| Compound | Space group | Theory | p-type doping limit relative to the valence band maximum [eV] | n-type Fermi-level pinning position below the conduction band edge [eV] |
|---|---|---|---|---|
| Ga₄GeSb₂Te | I-42m | the study of doping limits (r²SCAN+rVV10, against HSE06's band edges) | -0.05 | 0.57 |